Calculated properties

r2SCAN meta-GGA predicts that ZnIn₂O₄ (space group Imma) has a unit-cell volume of 353.9 Å³, a number of formula units Z of 4 and a volume per atom of 12.64 Å³.

r2SCAN meta-GGA gives CaMg₅Sn₆ (space group Immm) a unit-cell volume of 580.1 Å³ and a number of atoms in the cell of 24.

SevenNet-l3i5 (machine-learned potential) predicts that ordered Sc₃Sn₀.₅Ge₀.₅O₂ (space group C2/m) has a unit-cell volume of 364.4 Å³ and a number of atoms in the cell of 24.

r2SCAN+D4 gives CON₂S₂ (space group C2/c) a unit-cell volume of 398.2 Å³, a number of formula units Z of 4 and a volume per atom of 16.59 Å³.

MACE-MPA-0 (machine-learned potential) predicts that Cd₂SnSiO₆ (space group R3) has a unit-cell volume (hexagonal axes) of 364.0 Å³ and a number of formula units Z of 3.

SevenNet-l3i5 (machine-learned potential) gives β-Y₂Si₂O₇ (space group C2/m) a unit-cell volume (22 atoms) of 295.4 Å³.

r2SCAN meta-GGA predicts that Cu₅AlO₄ (space group P1̄) has a unit-cell volume of 850.4 Å³ and a number of atoms in the cell of 80.

r2SCAN meta-GGA gives SrHf₄O₉ (space group I4̄) a unit-cell volume of 342.2 Å³ and a number of formula units Z of 2.

r2SCAN meta-GGA gives TiMn2 (space group P63/mmc) a unit-cell volume of 170.3 Å³ and a number of formula units Z of 4.

r2SCAN meta-GGA predicts that Ag₃SiS₄ (space group I4̄2m) has a unit-cell volume (Z = 2) of 347.4 Å³.

r2SCAN+rVV10 predicts that BaTh₄Pt₅ (space group Cmcm) has a unit-cell volume (40 atoms) of 1010 Å³.

r2SCAN+D3(BJ) gives Sb₂SSeTe (space group P2₁/m) a unit-cell volume (10 atoms) of 289.1 Å³.

MACE-MPA-0 (machine-learned potential) predicts that Sr₂ZnO₂Br₂ (space group C2/m) has a unit-cell volume (14 atoms) of 313.4 Å³.

DFT (PBEsol) predicts that CaAg₂Se₄ (space group I4₁/a) has a unit-cell volume (Z = 4) of 670.0 Å³.

r2SCAN+rVV10 gives KMgPO₄ (space group Pna2₁) a unit-cell volume of 394.5 Å³ and a number of formula units Z of 4.

DFT (PBEsol) gives AlBiS₂ (space group P2/c) a unit-cell volume of 173.0 Å³ and a number of atoms in the cell of 8.

PET-MAD-S 1.6 (machine-learned potential) predicts that Ag₂SbPS₆ (space group Cm) has a unit-cell volume (20 atoms) of 473.3 Å³.

DFT (PBEsol) predicts that PdAs2 (space group C2/c) has a unit-cell volume of 231.2 Å³, a number of formula units Z of 4 and a volume per atom of 19.27 Å³.

CAM-B3LYP+SOC gives ordered In₀.₇₅Ga₀.₂₅As₀.₇₅Sb₀.₂₅ (space group Pm) a unit-cell volume (8 atoms) of 226.7 Å³ and a volume per atom of 28.34 Å³.

MACE-MPA-0 (machine-learned potential) gives LaRu (space group P63/mmc) a unit-cell volume (4 atoms) of 102.8 Å³.

DFT (PBEsol) predicts that SiGe7 (space group Pmm2) has a unit-cell volume of 179.4 Å³ and a number of formula units Z of 1.

r2SCAN meta-GGA gives MnAl₄ (space group Im3̄m) a unit-cell volume (10 atoms) of 178.9 Å³.

r2SCAN meta-GGA gives Pd4Pt4Si3Ge (space group I4mm) a unit-cell volume of 366.5 Å³ and a number of formula units Z of 2.

r2SCAN meta-GGA gives BaSr₂RhO₅ (space group Immm) a unit-cell volume (18 atoms) of 271.4 Å³.